DFT results

Formula & Symmetry & Functional & Remark & Energy of mixing from KF and KBr in the Fm-3m structure [meV/atom] \\
\hline
K₂BrF & P4/mmm, No. 123 & DFT (LDA) & doubtful: the cell and its end members may not have kept one structure & 198.1 \\